Simulation summary

According to HSE, hexagonal Bi1 Ca3 N1 [P63/mmc] has a theoretical smallest direct gap of 0.888 eV.